Calculations on Ba1 O8 P2 Si1 (space group C2/m) with HSE06 yield a unit cell volume (Z = 2) of 301.7 Å³.

Calculations on I1 Li1 Rb2 Te1 (space group P4/nmm) with r²SCAN yield a cell volume V of 398.4 Å³ and a number of atoms in the cell of 10.

Calculations on Cu1 P2 Sn2 (space group R-3m) with rev-vdW-DF2 yield a unit-cell volume (hexagonal axes, 15 atoms) of 303.2 Å³ and a volume per atom of 20.21 Å³.

With CAM-B3LYP, we obtain for F6 Sr1 Zn2 (space group P-31m) a conventional cell volume (9 atoms) of 129.1 Å³ and a volume per atom of 14.35 Å³.

Calculations on Cr3 N7 Zr4 (space group C2/m) with MACE-MPA-0 (machine-learned potential) yield a unit cell volume (28 atoms) of 300.4 Å³ and a volume per atom of 10.73 Å³.

With r²SCAN, we obtain for Ru6 Ta1 Zr5 (space group Immm) a unit cell volume of 408.0 Å³ and a number of atoms in the cell of 24.

With HSE06, we obtain for La24 O48 Sb1 Ti7 (space group Cm) a unit cell volume (160 atoms) of 2597 Å³.

With optB88-vdW, we obtain for Cu1 Sn1 Ti1 Zn1 (space group Pmmm) a conventional cell volume of 65.16 Å³, a number of atoms in the cell of 4 and a volume per atom of 16.29 Å³.